First-principles data

With r2SCAN+U, we obtain for SrCo2Nb2O8 (space group I4_1/acd) a magnetic moment per formula unit of 0.00 μB. With r2SCAN+rVV10, we obtain for NiMn (space group P4/mmm) a magnetic moment per formula unit of 0.00 μB. With r2SCAN meta-GGA, we obtain for SrAc2MoO6 (space group P2_1/c) a magnetic moment per formula unit of 0.00 μB. Calculations on Ni7V16O48 (space group P-1) with r2SCAN+U (remark: the magnetic order is undecided) yield a magnetic moment per formula unit of 12.00 μB. With LDA+U, we obtain for V2Sn2S7Se (space group P3m1) (remark: another spin order may be lower) a magnetic moment per formula unit of 2.17 μB. Calculations on CuInSiSe4 (space group I-4) with r2SCAN+rVV10 yield a magnetic moment per formula unit of 0.00 μB. With OFR2, we obtain for FeCo3Al4 (space group P4/mmm) a magnetic moment per formula unit of 0.28 μB. Calculations on Li3Mg2Ni2IrO8 (space group Cmm2) with r2SCAN+U yield a magnetic moment per formula unit of 0.00 μB. Calculations on LaRuSiO5 (space group C2/c) with r2SCAN meta-GGA yield a magnetic moment per formula unit of 0.00 μB. With r2SCAN meta-GGA, we obtain for B2 CoFe (space group Pm-3m) a magnetic moment per formula unit of 4.82 μB. Calculations on RhCo (space group P6_3/mmc) with r2SCAN meta-GGA (remark: other calculations of this phase find no net moment) yield a magnetic moment per formula unit of 2.72 μB. With r2SCAN meta-GGA, we obtain for DyBiV2O8 (space group I-4m2) (remark: another spin order may be lower) a magnetic moment per formula unit of 5.00 μB.